Computed values

MnHg2KBr8 [P-1]; r2SCAN+U+rVV10; electron density of states mass 1.3 m_e; effective density of conduction states at 300 K 3.7e+19 per cm³; distance to the next conduction band of its spin 2.13 eV; distance to the conduction bottom of the other spin 1.58 eV; hole mass 1.6 m_e; hole density of states mass 2.3 m_e
Na4Br3Cl [Pm-3m]; r2SCAN+rVV10; electron density of states mass 0.34 m_e; effective density of conduction states at 300 K 5e+18 per cm³; distance to the next conduction band 1.91 eV; hole mass 2.5 m_e; hole density of states mass 6.1 m_e; effective density of valence states at 300 K 3.8e+20 per cm³
HfAgKF6 [P312]; r²SCAN; electron density of states mass 0.71 m_e; effective density of conduction states at 300 K 1.5e+19 per cm³; distance to the next conduction band 2.13 eV; hole density of states mass 41 m_e; effective density of valence states at 300 K 6.6e+21 per cm³; distance to the next valence band 0.00 eV
Tl3LiTe2S6 [C2/m]; r²SCAN; electron density of states mass 0.20 m_e; effective density of conduction states at 300 K 2.2e+18 per cm³; distance to the next conduction band 0.73 eV; hole mass 0.38 m_e; hole density of states mass 0.38 m_e; effective density of valence states at 300 K 5.9e+18 per cm³